Simulation summary

Calculations on NaTl(SO₄)₂ (C2/m, #12) with r2SCAN+rVV10 yield a volume of the unit cell of 314.4 Å³ and a number of formula units Z of 2.